Computed values

Task: estimate the r²SCAN result for CaO<sub>4</sub>Rh<sub>2</sub> (#227) (calculated at 600 K).
Answer: frequency at 50% cumulative lattice thermal conductivity 74 cm-1 and frequency at 90% cumulative lattice thermal conductivity 224 cm-1

Q: What does r²SCAN give for Au<sub>5</sub>Pd<sub>2</sub>Zn (#139)?
A: The electronic density of states near the Fermi level (within about 0.2 eV) is 0.342 states/eV per atom.

Task: estimate the r²SCAN result for MoO<sub>6</sub>Pd<sub>2</sub> (#136).
Answer: electron eff. mass (ab plane) 0.84 mₑ and electron effective mass along the c axis 0.42 mₑ

Task: estimate the HSE result for Br<sub>5</sub>MnNaSr (#15).
Answer: calculated direct gap E<sub>g</sub>^dir 4.91 eV

Q: What does DFT-LDA give for ordered Mg<sub>0.5</sub>Zn<sub>0.5</sub>O (#122) (ε<sub>biax</sub> = +0.75% in the (001) plane)?
A: The m<sub>e</sub>* is 0.27 mₑ.

Q: What does r2SCAN + SOC give for conduction electrons in AlLa<sub>3</sub>S<sub>6</sub> (#36)?
A: The Seebeck coefficient S at T = 300 K and doping concentration 1e+18 cm⁻³ is -552 μV/K, the Seebeck coefficient S at T = 300 K and doping concentration 1e+19 cm⁻³ is -355 μV/K, the Seebeck coefficient S at T = 300 K and doping concentration 1e+20 cm⁻³ is -167 μV/K and the Seebeck coefficient S at T = 300 K and doping concentration 1e+21 cm⁻³ is -43 μV/K.

Task: estimate the r2SCAN+rVV10 result for iridium ditelluride/WSSe monolayer (S side down).
Answer: unrelaxed separation energy per unit area 0.313 J/m2, vertical separation d<sub>z</sub> at the interface 3.36 angstrom and WF of the contact 5.119 eV

Task: estimate the rVV10 result for ZrTaSTe3 (P3m1).
Answer: electronic density of states near the Fermi level (within about 0.2 eV) 0.684 states/eV per atom

Task: estimate the r²SCAN result for Ca<sub>2</sub>MnN<sub>4</sub>Tc (#59).
Answer: modulus of the manganese nuclear quadrupole coupling e²Qq/h 15.4 MHz, max. NQR freq. (Mn) 4.57 MHz, V<sub>zz</sub>(Tc) 3.66 ×10²¹ V/m², EFG asymmetry parameter η at the Tc site 0.02, modulus of the technetium nuclear quadrupole coupling e²Qq/h 11.4 MHz and max. NQR freq. (Tc) 1.90 MHz

Task: estimate the r²SCAN result for Fe<sub>2</sub>GaSi (#123).
Answer: average spin moment per Fe atom including induced moments 0.14 Bohr magnetons

Task: estimate the r2SCAN+D3(BJ)-ATM result for InLu<sub>2</sub>Zn (#123).
Answer: volume 22.3 Å3/atom

Task: estimate the HSE result for SrAuBi (P-6m2).
Answer: electronic density of states near the Fermi level (within about 0.2 eV) 0.168 states/eV per atom, ⟨v<sub>F</sub>⟩ 4.306 10⁵ m/s, Voigt–Reuss–Hill shear modulus 20.17 GPa, modulus of elasticity (Hill average) 52.67 GPa, C11 104.6 GPa and C12 58.18 GPa

Q: What does r2SCAN+rVV10 give for ordered Mg<sub>0.75</sub>Cd<sub>0.25</sub>Te (#215)?
A: The G is 13 GPa and the Young's modulus E is 36 GPa.

Task: estimate the r2SCAN+rVV10 result for Cd<sub>2</sub>Cs<sub>2</sub>MgTe<sub>4</sub> (#12).
Answer: calculated bandgap energy 2.08 eV

Task: estimate the r²SCAN result for GaIrLiTa (#216).
Answer: stiffness matrix element C<sub>11</sub> 263 GPa, stiffness matrix element C<sub>12</sub> 159 GPa and stiffness matrix element C<sub>44</sub> 140 GPa

Task: estimate the r2SCAN with HSE06 band edges result for interstitial palladium in monoclinic gallium oxide (at the defect's most favorable μ limit) (remark: further charges may be stable).
Answer: defect formation energy E^f for a mid-gap Fermi level 3.84 eV

Q: What does r²SCAN give for CaPZn (#12) (calculated at 300 K)?
A: The heat-carrier mean free path (median) is 33 nm, the median group velocity v<sub>g</sub> of the heat carriers is 2.8 km/s and the κ-weighted median phonon relaxation time is 11 ps.

Task: estimate the r²SCAN result for a dilute Au impurity in α-tungsten disilicide (remark: it replaces Si; with a chemical potential of -0.46 eV for the replaced atom).
Answer: impurity solution energy relative to its pure element 2.41 eV

Task: estimate the r2SCAN+rVV10 result for CsGa<sub>3</sub>I<sub>8</sub> (#12).
Answer: formation energy from the elements -0.71 eV atom⁻¹

Q: What does r2SCAN+rVV10 give for C7H12CuN5S3 (P21/m)?
A: The formation energy from the elements is -0.11 eV atom⁻¹.

Q: What does r2SCAN+rVV10 give for the terbium nitride (100)/gallium antimonide (110) interface?
A: The W<sub>sep</sub> is 0.58 J/m2, the shortest distance across the interface is 1.99 angstrom and the interface dipole Δ is -1.76 eV.

Q: What does r2SCAN shifted to the HSE06 gap give for Na2Y2O(BO3)2 (P21/c)?
A: The RI at 589 nm (58° from the c axis) is 1.74, the b-axis refractive index at 589 nm is 1.75 and the refractive index for 589 nm light polarised at an angle of 30° to the a-axis is 1.77.

Q: What does r2SCAN+rVV10 give for AgAlBrCl<sub>3</sub> (#1)?
A: The energy above the ground-state hull is 49 meV/atom, the crystal binding energy relative to isolated atoms is 3.39 eV atom⁻¹ and the density is 3.21 g/cm³.

Task: estimate the r2SCAN+U result for Ba2La2NiW2O12 (R-3m).
Answer: average partial charge on barium by Bader partitioning 1.63 e, average partial charge on lanthanum by Bader partitioning 2.21 e, average partial charge on nickel by Bader partitioning 1.37 e, average partial charge on tungsten by Bader partitioning 3.16 e and average partial charge on oxygen by Bader partitioning -1.28 e